Calculated properties

compound	space group	theory	refractive index at 589 nm in a direction 39° from the a axis	n(589 nm) at 29° from c	refractive index along the b axis at 589 nm
monoclinic TeAt₃	C2/m, No. 12	r²SCAN+rVV10 shifted to the HSE06 gap	3.26	5.04	8.87